Compound; Symmetry; Case; Functional; Remark; Result
SrBi6O4(PO4)4; P-1; F on O's site, site 2i at 0.32 0.91 0.9; HSE06; further charges may be stable; "(1−/1+) level relative to the valence band maximum 3.75 eV; (1−/1+) level's depth below the conduction band minimum 1.18 eV"
ZrNi5B2; Immm; -; r²SCAN; -; "width of the energy range where the principal components of Re ε differ in sign 0.00 eV; mean ε2 over 800–2500 nm (interband only, no Drude term) 54"
Ba2CaTeO6; Fm-3m, No. 225; Te monovacancy; r2SCAN with HSE06 band edges; further charges may be stable; "(1−/0) level relative to the valence band maximum 2.41 eV; (1−/0) level's depth below the conduction band minimum 2.81 eV; (2−/1−) level relative to the valence band maximum 2.49 eV; (2−/1−) level's depth below the conduction band minimum 2.74 eV; (6−/5−) level relative to the valence band maximum 3.75 eV; (6−/5−) level's depth below the conduction band minimum 1.47 eV"
In3Al3GaP2As5; Cm, No. 8; -; GGA-PBEsol; -; "Hill shear modulus 35.59 GPa; modulus of elasticity (Hill average) 90.77 GPa; Γ-point frequency of the computational cell's topmost phonon branch 411.8 cm^-1; excess enthalpy over a mechanical mixture of Cm In3Al4P2As5 and Cm In3Ga4P2As5 1.670 meV atom⁻¹; ν_VRH 0.275; empirically predicted hardness HV 5.374 GPa"
(111) Zr2PdSb3 surface; P-4m2, No. 115; -; LDA; -; surface energy γ 1.25 J m-2
Na4FeO3; Cc, No. 9; calculated at 300 K; r2SCAN+U; -; "cubic anharmonicity of the forces at classical thermal amplitudes as a percentage of the harmonic term 25; percentage contribution of four-phonon processes to the scattering of heat-carrying phonons 15; coherence contribution to lattice thermal conductivity in percent 26"
SrZrSb; P4/nmm, No. 129; -; r2SCAN+rVV10; -; ρλ along the worst axis 620 ×10⁻¹⁶ Ω m²
(0001) HoCd2 surface; P6/mmm, No. 191; top layer Ho, then 2 Cd; r²SCAN; -; WF 2.78 eV
C16H26Co2O4P2; P-1; -; r2SCAN+rVV10; -; "P 3p electron count per atom (filled states) 2.4; occupied P 3p band centre relative to the VBM -4.61 eV; O 2p electron count per atom (filled states) 4.5; occupied O 2p band centre relative to the VBM -6.68 eV"
Ti6TaSn; Amm2, No. 38; 119Sn Mössbauer spectrum; r²SCAN; -; "δIS (Sn, rel. to CaSnO3 or SnO2) 1.51 mm/s; tin quadrupole splitting Δ 0.13 mm/s; tin electric field gradient (Vzz) -1.34 ×10²¹ V/m²; EFG asymmetry (Sn) 0.93"
Mn2SiO5; Pnnm, No. 58; -; r2SCAN+U; -; D_calc 3.72 g/cc
FrCr3Se3; P6_3/m, No. 176; -; r2SCAN + SOC; -; "magnetic anisotropy constant K -0.58 MJ/m³; E_MAE -0.23 meV per magnetic atom"